First-principles data

ScYCs2Te4 in P2/m, no. 10 by r2SCAN+rVV10 => EFG Vzz (Y) -0.68 ×10²¹ V/m², η of the EFG at Y 0.92, EFG Vzz (Sc) 0.27 ×10²¹ V/m², η of the EFG at Sc 0.24, Sc quadrupolar coupling constant CQ (absolute value) 1.43 MHz, highest Sc NQR frequency 0.304 MHz